First-principles data

compound; symmetry; theory; result
In3Ga3AlP7; R3m; r2SCAN+D3(BJ)-ATM; "volume of the unit cell (hexagonal axes) 939.2 Å³; number of atoms in the cell 42"
TiMoGe2Si2; F222; PET-OMat-S (machine-learned potential); volume of the unit cell (24 atoms) 354.1 Å³
Cs2CuF6; Fm-3m; vdW-DF-cx; "volume of the unit cell 656.1 Å³; number of atoms in the cell 36"
BaAu2Zn2; I4/mmm; HSE12s; volume of the unit cell (Z = 2) 235.4 Å³